{"compound": "Cu2In2TeS3", "space_group": "C2", "method": "r²SCAN+rVV10 with the gap of HSE06, with independent particles", "highest principal long-wave refractive index": 2.93, "energy of the single oscillator that stands for its dispersion [eV]": 3.3}
{"compound": "thorium hafnium tin oxide (ThHfSnO₆)", "space_group": "Pna2₁", "system": "gap: HSE06", "method": "r²SCAN with the gap of HSE06, with independent particles", "highest principal long-wave refractive index": 2.01, "energy of the single oscillator that stands for its dispersion [eV]": 10.2}